Simulation summary

Q: What does r2SCAN+rVV10 give for cubic strontium titanate (110) on a calcium ferrite-type strontium indate (001) substrate?
A: The work of interfacial separation is 1.61 J/m2, the shortest interatomic distance across the interface is 1.91 Å and the interfacial dipole is 0.428 eV.